DFT results

LuCuSe2 (Pnma)
functional: PBEsol
remark: without LO-TO splitting
top optical phonon: 236 cm⁻¹

Al5Ir3La2 (Ibam, no. 72)
functional: r²SCAN
states at the Fermi level per eV per atom of its element (La 5d): 0.65
states at the Fermi level per eV per atom of its element (La 4f): 0.073
states at the Fermi level per eV per atom of its element (Ir 5d): 0.35
states at the Fermi level per eV per atom of its element (Al 3p): 0.37

Al5AsSb4 (R3m, no. 160)
functional: TASK
mean electron mass: 0.20 electron masses

OsCdBr6 (C2/m, no. 12)
functional: r²SCAN+rVV10
field gradient Vzz (Cd): 16.6 ×10²¹ V/m²
field gradient's asymmetry (Cd): 0.32

Cu5Nd5O13 (P2/m, no. 10)
functional: r²SCAN
shear modulus: 70.0 GPa
Young's modulus: 184 GPa
Poisson ratio: 0.31
density: 7.69 g/cm³
hydrostatic bulk modulus: 162 GPa
universal anisotropy index: 0.41

ZnPt5 (P4/mmm, no. 123)
functional: HSE06
density of states within about 0.4 eV of the Fermi level: 0.769 states/eV per atom

InScK2O4 (P-6m2, no. 187)
functional: HSE06
volume: 14.1 Å³ per atom

NiTaCs2Se4 (C2/c, no. 15)
functional: r²SCAN+rVV10
effective density of valence states at 300 K: 3.7e+20 per cm³
distance to the next valence band of its spin: 0.00 eV
distance to the valence top of the other spin: 0.31 eV

Zn5Ni4Ti (P4/mmm, no. 123)
functional: r²SCAN
net moment: 0.00 μB per atom

SnAgLa3S7 (P63, no. 173)
functional: r²SCAN
volume: 24.0 Å³ per atom

Ca2Sr2As2O (I4/mmm, no. 139), conduction electrons
functional: HSE06+SOC
Seebeck coefficient at 900 K (doping 1e+18 per cm³): -498 μV/K
Seebeck coefficient at 900 K (doping 1e+19 per cm³): -303 μV/K
Seebeck coefficient at 900 K (doping 1e+20 per cm³): -132 μV/K

MoSc2 (C2/m, no. 12)
functional: r²SCAN
elastic constant (C44): 45.2 GPa
elastic constant (C55): 40.8 GPa
elastic constant (C66): 43.2 GPa
elastic constant (C15): -9.2 GPa
elastic constant (C25): -3.9 GPa
elastic constant (C35): 20.6 GPa